Task: estimate the PET-MAD-S 1.6 (machine-learned potential) result for ZnMg5S2Te4 (P3m1) (+2.4% biaxial strain parallel to (0001)).
Answer: lowest optical phonon frequency at Γ (imaginary shown as negative) 22.17 cm⁻¹

Task: estimate the r2SCAN, harmonic result for Ga3Ni8Ti (Pmma).
Answer: maximum phonon frequency (r2SCAN) 295 cm⁻¹, DFT (r2SCAN) frequency of the lowest-lying period-doubling lattice mode (imaginary taken as negative) 57 cm⁻¹, band-edge frequency ratio f_upper/f_lower of the first phononic bandgap calculated with r2SCAN (1 if no gap exists) 1 and volumetric heat capacity at 298 K in the harmonic approximation (r2SCAN) 3.34 MJ/(m³·K)

Q: What does r²SCAN give for Zn9Cu2Ni (P-1)?
A: The average Ni Bader charge is -0.33 e, the average Cu Bader charge is -0.18 e and the average Zn Bader charge is 0.08 e.

Task: estimate the r²SCAN result for Sr3K2Si3O10 (C2/c).
Answer: E_hull 0.0 meV atom⁻¹, cohesion energy 5.80 eV per atom and mass density 3.73 g cm⁻³

Task: estimate the r²SCAN result for Sn2NbLa (Pmma).
Answer: calculated E_gap 0.00 eV

Task: estimate the r²SCAN result for Th2SbN2 (I4/mmm).
Answer: average Th Bader charge 2.32 e, average Sb Bader charge -1.19 e and average N Bader charge -1.72 e

Q: What does HSE06 give for the point defect Os_Hf in amorphous Hf33.33O66.67 (averaged over sites) (remark: this method failed its lab check; a learned potential made the glass)?
A: The charge-state transition level (2+/+) referenced to the VBM is 1.62 eV, the charge-state transition level (2+/+) under the CBM is 3.99 eV, the charge-state transition level (+/0) referenced to the VBM is 2.71 eV, the charge-state transition level (+/0) under the CBM is 2.91 eV, the charge-state transition level (0/-) referenced to the VBM is 3.48 eV and the charge-state transition level (0/-) under the CBM is 2.13 eV.

Q: What does r2SCAN+rVV10 give for GaCuLa2Se5 (Cmc21)?
A: The calculated E_gap is 0.88 eV.

Q: What does r2SCAN+U give for NiCr(PO4)2 (P1)?
A: The magnetic moment per atom is 0.22 μB per atom.

Q: What does r²SCAN give for GaPtScGe (Cmc21)?
A: The unscreened free-carrier plasma energy ħω_p is 3.79 eV, the minimum unscreened plasma energy over polarizations is 3.52 eV, the lowest bulk plasmon energy is 16.13 eV, the solar-weighted absorptance of an optically thick sample is 45 %, the T_vis of a 10 nm film is 22 % and the bandwidth of hyperbolic dispersion is 0.00 eV.

Q: What does GGA-PBEsol give for ScSbSe (P4/nmm)?
A: The cell volume per atom is 23.1 Å3/atom.

Q: What does GGA-PBEsol give for TiLiSi2O6 clinopyroxene(001) (C2/c) (9.9 Å thick layer)?
A: The maximum atom-resolved spin moment is 0.000 μ_B.